At the HSE06 + SOC level, mobile electrons in PdGa (No. 198) shows a S at carrier concentration 1e+18 cm⁻³ and T = 300 K of 8 uV/K, a S at carrier concentration 1e+19 cm⁻³ and T = 300 K of 8 uV/K, a S at carrier concentration 1e+20 cm⁻³ and T = 300 K of 8 uV/K and a S at carrier concentration 1e+21 cm⁻³ and T = 300 K of 8 uV/K.

According to r²SCAN shifted to the HSE06 gap, LaLuS3 (No. 63) has an a-axis refractive index at 589 nm of 2.76, a b-axis refractive index at 589 nm of 2.69 and an index of refraction along c at a wavelength of 589 nm of 2.68.

According to r²SCAN+rVV10, MnTa2Se6 (C2/m) has a layer exfoliation energy of 23.51 meV/Å^2.

At the r²SCAN + SOC level, C2H7ClN4O4S (No. 2) shows a bandgap (r2SCAN, SOC included) of 3.57 eV.

According to r²SCAN+rVV10, RbTiIBr4 (C2/m) has a mean Bader basin volume V_Bader of Rb of 29.9 Å3, a mean Bader basin volume V_Bader of Ti of 10.1 Å3, a mean Bader basin volume V_Bader of I of 51.1 Å3 and a mean Bader basin volume V_Bader of Br of 39.3 Å3.

At the r2SCAN meta-GGA level, Sc3Ni4 (R-3) (remark: metallic, and in good metals electrons carry most of the heat) shows a Pugh ratio (K/G) of 3.85, a v_l of 5.18 km s⁻¹, a sound velocity v_T (shear mode) of 2.28 km s⁻¹, an average sound velocity of 2.57 km s⁻¹, a characteristic Debye temperature Θ of 311 K and an amorphous limit of the lattice thermal conductivity of 0.90 W/m-K.

According to r2SCAN meta-GGA, Y3Mg3Pd2Cu (No. 189) has an unscreened Drude plasma energy of 3.68 eV, a minimum unscreened plasma energy over polarizations of 2.92 eV, a lowest plasmon excitation energy of 11.67 eV, a plasmonic quality factor −ε_1/ε_2 at 633 nm of 0.61, a solar absorptance of an opaque sample of 34 % and a visible light transmission (VLT) through a 10 nm film of 32 %.

At the r2SCAN meta-GGA level, RbAu(IO3)4 (C2) (at 300 K) shows a median heat-carrier speed in the most thermally conductive direction of 1.1 km s⁻¹ and a median relaxation time of heat-carrying phonons along the highest-κ direction of 6.2 ps.